Calculated properties

compound, symmetry, method, result
rhombohedral Ga4PAs2Sb, No. 160, r2SCAN, "cell volume V (hexagonal axes, 24 atoms) 565.6 Å³"
tetragonal Cs2AgBF6, No. 125, HSEsol, cell volume V 375.2 Å³; number of atoms in the cell 20
rutile NbO2, No. 136, MACE-MPA-0 (machine-learned potential), cell volume V 73.37 Å³; number of formula units Z 2
CuPt-ordered GaInSb2, -, revPBE+D3(BJ), cell volume V (hexagonal axes) 384.8 Å³; number of formula units Z 3
rhombohedral Cd8Te3SSe4, No. 160, PBEsol, cell volume V (hexagonal axes) 1437 Å³; number of atoms in the cell 48; volume per atom 29.94 Å³
MoTa2W3, P2/m, AM05, cell volume V 96.76 Å³; number of formula units Z 1
hexagonal ordered Zr0.5Hf0.5N, No. 187, r2SCAN, cell volume V 47.33 Å³; number of atoms in the cell 4
yellow-phase CsSnI3, Pnma, PBE, cell volume V (20 atoms) 946.2 Å³
tetragonal Ga4PAs3, No. 121, WC, cell volume V 358.9 Å³; number of formula units Z 2; volume per atom 22.43 Å³
tetragonal Rh4Ca2Sb3As, No. 115, r2SCAN, cell volume V (10 atoms) 205.0 Å³
LuBi2Se4Cl, C2/m, r²SCAN+D3, cell volume V (16 atoms) 439.8 Å³
monoclinic TaLaBa2O6, No. 12, HSE06, cell volume V 321.8 Å³; number of atoms in the cell 20
Pb2TiCrO6, P4/mmm, LDA, cell volume V 112.9 Å³; number of formula units Z 1
Cu2Al3, R-3m, PBE, cell volume V (hexagonal axes) 215.7 Å³; number of formula units Z 3
ZnAlSbTe, R3m, r2SCAN, "cell volume V (hexagonal axes, 12 atoms) 348.7 Å³; volume per atom 29.06 Å³"
tetragonal Y2Ba3S6, No. 139, PET-MAD-S 1.6+D3(BJ) (machine-learned potential), cell volume V (Z = 2) 662.9 Å³
rhombohedral AlB4Sb3As2, No. 160, PBEsol, cell volume V (hexagonal axes) 530.1 Å³; number of atoms in the cell 30
tetragonal Pd5YCdAsP, No. 99, r2SCAN, cell volume V (9 atoms) 150.4 Å³
ZrTi2CuCd2, I4/mmm, MACE-MPA-0 (machine-learned potential), cell volume V (Z = 4) 439.9 Å³
hexagonal Sn2FeTa6, No. 189, r2SCAN, cell volume V (9 atoms) 161.4 Å³
orthorhombic HgYCsSe3, No. 63, SCAN, cell volume V 756.5 Å³; number of formula units Z 4
monoclinic Tl2LaAcTe2Se2, No. 10, HSE06, cell volume V 295.6 Å³; number of atoms in the cell 8
cubic Al3Ga7Sr4Ge13, No. 218, r2SCAN, cell volume V (Z = 2) 1216 Å³
tetragonal ZrSiGe2, No. 115, PBEsol, cell volume V (16 atoms) 391.5 Å³
zincblende ZnO, -, r2SCAN, cell volume V 95.06 Å³; number of formula units Z 4
trigonal FeLi2P2S6, No. 149, PBEsol, cell volume V (11 atoms) 198.2 Å³; volume per atom 18.02 Å³
PbSi5, P2/m, PBE, cell volume V (Z = 2) 277.5 Å³; volume per atom 23.12 Å³
orthorhombic Zn2Cd3Se2Te3, No. 44, PET-OMat-S (machine-learned potential), cell volume V 617.2 Å³; number of atoms in the cell 20
orthorhombic CsI7, No. 63, r²SCAN+rVV10, cell volume V (Z = 4) 1607 Å³
Ba2SrSn3O9, Cmmm, vdW-DF-C09, cell volume V (Z = 2) 425.7 Å³
monoclinic IBrCl5, No. 5, r²SCAN+rVV10, cell volume V 895.2 Å³; number of atoms in the cell 28
GeSi9C2, Pm, PBEsol, cell volume V (12 atoms) 195.4 Å³